{"formula": "LiScC", "sg": "F-43m", "xc": "r²SCAN", "direction-averaged lattice contribution to the thermal conductivity at room temperature [W m-1 K-1]": 43.21, "average κL at room temperature (isotopically pure) [W m-1 K-1]": 44.17}
{"formula": "Zn2SrO3", "sg": "Immm, #71", "xc": "r2SCANh", "net magnetic moment μ [μ_B/atom]": 0.0}
{"formula": "Sn4TiO10", "sg": "P-1, #2", "case": "(012) slab, terminated by 5 O over 5 Sn, from the bulk band edges", "xc": "HSE", "surface EA [eV]": 5.5}
{"formula": "Sn2SrSe5", "sg": "Pna2_1, #33", "xc": "r2SCAN+rVV10", "ρ [g/cc]": 5.33, "formation energy ΔEcp relative to the most competing phases [meV/atom]": 33, "E_coh [eV atom⁻¹]": 3.69}
{"formula": "PtPd5Sr4P6", "sg": "Immm, #71", "xc": "r²SCAN", "elastic shear modulus [GPa]": 49.0, "modulus of elasticity [GPa]": 127, "ν": 0.29, "ρ [g/cc]": 6.88, "modulus of hydrostatic compression [GPa]": 101, "universal anisotropy factor AU": 0.11}
{"formula": "C18H8F6N2", "sg": "P2_1/c, #14", "xc": "r2SCAN+rVV10", "electron occupation of the 2p subshell per fluorine atom": 5.1, "VBM-referenced center of mass of the occupied F 2p partial DOS [eV]": -5.74}
{"formula": "BiFe2La5", "sg": "Fmmm, #69", "xc": "r²SCAN", "electric field gradient (EFG) Vzz at bismuth nuclei [×10²¹ V/m²]": 6.52, "Bi-site field-gradient asymmetry parameter": 0.80, "Bi NQCC (absolute value) [MHz]": 66.5, "max. NQR freq. (Bi) [MHz]": 10.5}
{"formula": "PaBa2Sb3", "sg": "C2/m, #12", "xc": "r2SCAN+rVV10", "electric field gradient (EFG) Vzz at protactinium nuclei [×10²¹ V/m²]": 1.94, "Pa-site field-gradient asymmetry parameter": 0.39}